First-principles data

compound, symmetry, method, result
ordered Cd₀.₈Hg₀.₂Te₀.₂Se₀.₈, #8, DFT-r2SCAN, cell volume 604.8 Å³; number of atoms in the cell 20; volume per atom 30.24 Å³
Ta₅Mo₃, #229, r²SCAN+rVV10, cell volume 271.3 Å³; number of atoms in the cell 16
Ge₈Se₂TeS₅, #8, DFT-PBEsol, cell volume 684.5 Å³; number of formula units Z 2
LiHfRhPb, #216, optB88-vdW, cell volume 285.0 Å³; number of atoms in the cell 16; volume per atom 17.81 Å³
Nb₃Sn₂S₅Se₅, #156, rVV10, cell volume 343.3 Å³; number of formula units Z 1; volume per atom 22.89 Å³
V₆Si₂O₁₃, #2, r²SCAN+U, cell volume 238.1 Å³; number of atoms in the cell 21
Hf₄TeS₃H₄Br₄, #160, rev-vdW-DF2, "cell volume (hexagonal axes, Z = 3) 894.9 Å³"
Ni₂Se₃, #167, DFT-PBEsol, "cell volume (hexagonal axes, 30 atoms) 501.4 Å³"
Ni₃In₂Sb, #191, DFT-r2SCAN, cell volume 102.2 Å³; number of atoms in the cell 6; volume per atom 17.04 Å³
C₁₆H₂₀CuN₁₄, #2, r²SCAN+rVV10, cell volume (51 atoms) 444.7 Å³
Zn₂SeTe, #156, RPBE, cell volume 110.1 Å³; number of formula units Z 1
Ni3B, Pnma, BEEF-vdW, cell volume 153.8 Å³; number of formula units Z 4; volume per atom 9.610 Å³
SnSiO4, Cmmm, MACE-MPA-0 (machine-learned potential), cell volume 122.6 Å³; number of formula units Z 2; volume per atom 10.21 Å³
InGa4P4Sb, Cm, SevenNet-l3i5 (machine-learned potential), cell volume (20 atoms) 470.2 Å³; volume per atom 23.51 Å³
NaTeF₅, #62, DFT-r2SCAN, cell volume (28 atoms) 422.8 Å³; volume per atom 15.10 Å³
K₃NaNi₂Cl₉, #164, r²SCAN+U, cell volume (15 atoms) 361.6 Å³
TaP2, C2/m, DFT (LDA), cell volume 183.6 Å³; number of atoms in the cell 12
alpha-Ta5Si3, I4/mcm, DFT-r2SCAN, cell volume 505.0 Å³; number of atoms in the cell 32
KCl₂, #139, PBEsol+D3(BJ), cell volume (Z = 4) 333.2 Å³
Ag2Cu4Al, Imm2, DFT-PBEsol, cell volume (Z = 2) 187.1 Å³
bcc Mo, -, RPBE, cell volume (2 atoms) 31.94 Å³
Bi₄Au₃O₁₂, #204, DFT-r2SCAN, cell volume (Z = 2) 567.7 Å³
Mg₃S₂Te, #71, r²SCAN-L, cell volume 242.2 Å³; number of atoms in the cell 12
Tl₂RuCl₂Br₄, #12, DFT-PBEsol, cell volume (18 atoms) 486.5 Å³